DFT results

When orthorhombic KAlSTe in Pmm2, orthorhombic is calculated with GGA-PBEsol, the conventional cell volume (Z = 1) is 126.2 Å³.
When monoclinic Sr2CuP2O8 in C2/m, monoclinic is calculated with r2SCAN meta-GGA, the conventional cell volume (26 atoms) is 370.0 Å³.
We ran HSE06 hybrid DFT on cubic BeZrIrAl in F-43m, cubic and found that its conventional cell volume (16 atoms) is 236.5 Å³ and its volume per atom is 14.78 Å³.
We ran HSE06 hybrid DFT on monoclinic LaY3S6 in P21/m, monoclinic and found that its conventional cell volume (Z = 2) is 476.9 Å³.
We ran GGA-PBEsol on rhombohedral CoRu in R-3m, rhombohedral and found that its conventional cell volume (hexagonal axes, Z = 3) is 71.39 Å³.
We ran r2SCAN meta-GGA on cubic Ba3Pd4Au4 in I-43m, cubic and found that its conventional cell volume (22 atoms) is 554.6 Å³.
We ran r2SCAN+D4 on trigonal TiAg2 in P-3m1, trigonal and found that its conventional cell volume (Z = 1) is 51.09 Å³ and its volume per atom is 17.03 Å³.
We ran PET-OMAD-S (machine-learned potential) on RbScO2 in R-3m and found that its conventional cell volume (hexagonal axes, 12 atoms) is 172.4 Å³ and its volume per atom is 14.37 Å³.